r2SCAN+rVV10 gives monoclinic Cs₂CePu₂Se₆ (C2/m, monoclinic) a unit cell volume of 792.0 Å³ and a number of formula units Z of 2.
r2SCAN predicts that trigonal Li₂PtAs₂ (P3̄m1, trigonal) has a conventional cell volume (Z = 1) of 83.50 Å³.
HSE06 gives tetragonal Zn₂BC₂ (I4/mmm, tetragonal) a conventional cell volume of 107.1 Å³ and a number of atoms in the cell of 10.
SevenNet-0 (machine-learned potential) predicts that rhombohedral Pb₃VMnO₈ (R3m, rhombohedral) has a volume of the unit cell (hexagonal axes, Z = 3) of 594.8 Å³.
r2SCAN gives monoclinic Pt₄Zn₅Ga₂ (P2/m, monoclinic) a cell volume V (Z = 1) of 176.7 Å³.
r2SCAN+U gives Co6OF11 (Amm2) a unit cell volume (36 atoms) of 412.9 Å³.
r2SCAN predicts that orthorhombic BaRh₄P₄ (Cmmm, orthorhombic) has a unit cell volume of 395.1 Å³ and a number of atoms in the cell of 18.
r2SCAN predicts that ScCuAg2 (P4mm) has a cell volume of 68.14 Å³, a number of atoms in the cell of 4 and a volume per atom of 17.04 Å³.
PBEsol gives Al2Te5 (I4/m) a unit cell volume (Z = 2) of 427.0 Å³.
r2SCAN+U+rVV10 predicts that monoclinic Rb₃Mo₂HBr₈ (Cm, monoclinic) has a unit cell volume of 862.7 Å³ and a number of atoms in the cell of 28.
r2SCAN+SOC predicts that trigonal Sc₂TiN₃ (P3̄m1, trigonal) has a cell volume of 63.78 Å³ and a number of formula units Z of 1.
r2SCAN predicts that ZrNbAl (P4/nmm) has a conventional cell volume (Z = 2) of 116.6 Å³.
HSE03+SOC predicts that hexagonal Zr₂GeN (P6₃/mmc, hexagonal) has a volume of the unit cell (Z = 2) of 125.5 Å³.
r2SCAN gives rhombohedral Sc₂C (R3̄m, rhombohedral) a conventional cell volume (hexagonal axes) of 159.7 Å³ and a number of atoms in the cell of 9.
PBEsol gives face-centered cubic Ag a unit cell volume of 66.47 Å³, a number of atoms in the cell of 4 and a volume per atom of 16.62 Å³.
HSE06 gives monoclinic Cd₃SSeTe (Cm, monoclinic) a unit cell volume of 356.2 Å³ and a number of atoms in the cell of 12.
PET-MAD-S 1.6 (machine-learned potential) predicts that BiOF (R-3m) has a cell volume V (hexagonal axes, Z = 6) of 276.6 Å³.
HISS gives Ta3Cr (P4/mmm) a conventional cell volume (Z = 1) of 66.12 Å³.
r2SCAN gives Sc3MgIr8 (P3m1) a volume of the conventional unit cell (Z = 1) of 197.2 Å³ and a volume per atom of 16.43 Å³.
r2SCAN+rVV10 gives monoclinic LiH₅TeO₆ (P2₁, monoclinic) a cell volume (26 atoms) of 214.5 Å³.
EAM (force field) predicts that trigonal Ta₂MoAl₈Ni (P3m1, trigonal) has a unit cell volume of 196.6 Å³, a number of atoms in the cell of 12 and a volume per atom of 16.38 Å³.
r2SCAN gives tetragonal NaSr₂SbO (P4/mmm, tetragonal) a volume of the unit cell of 123.2 Å³, a number of atoms in the cell of 5 and a volume per atom of 24.65 Å³.
PBEsol predicts that orthorhombic Rh₃NiGa₂ (Cmmm, orthorhombic) has a unit cell volume of 155.4 Å³ and a number of formula units Z of 2.
PBE+U gives cubic PbZrO3 (Pm-3m) a cell volume V of 73.39 Å³ and a number of atoms in the cell of 5.
r2SCAN gives monoclinic LaIn₃N₄ (Cm, monoclinic) a conventional cell volume (Z = 2) of 273.8 Å³.
PBEsol gives tetragonal Al₄P₃As (I4̄2m, tetragonal) a cell volume (16 atoms) of 336.7 Å³.
PET-MAD-S 1.6 (machine-learned potential) gives Cr3Si-type Nb₃Pt a cell volume V of 138.3 Å³, a number of formula units Z of 2 and a volume per atom of 17.29 Å³.
r2SCAN+D3(BJ)-ATM predicts that tetragonal SrGaAlS₄ (P4/nbm, tetragonal) has a unit cell volume of 324.4 Å³ and a number of atoms in the cell of 14.
PBE+D3(BJ) predicts that rhombohedral ScSbSTe₂ (R3m, rhombohedral) has a cell volume (hexagonal axes, Z = 3) of 397.3 Å³.
PBEsol gives monoclinic Ba₄SiCl₄ (C2/m, monoclinic) a unit cell volume of 692.4 Å³ and a number of formula units Z of 2.
PBE+D3(BJ) gives monoclinic SnHfS₂Te₂ (Pm, monoclinic) a conventional cell volume (6 atoms) of 161.8 Å³.
HISS predicts that Tl2MnSiTe4 (I-42m) has a unit-cell volume of 510.0 Å³, a number of atoms in the cell of 16 and a volume per atom of 31.87 Å³.